Calculated properties

| compound | symmetry | method | states at the Fermi level per eV per atom of its element (Ba 5d) | states at the Fermi level per eV per atom of its element (Zr 4d) | states at the Fermi level per eV per atom of its element (Zn 3d) | states at the Fermi level per eV per atom of its element (As 4s) | states at the Fermi level per eV per atom of its element (As 4p) |
|---|---|---|---|---|---|---|---|
| BaZrZnAs3 | P2_1/m, no. 11 | r2SCAN+rVV10 | 0.13 | 0.23 | 0.024 | 0.009 | 0.62 |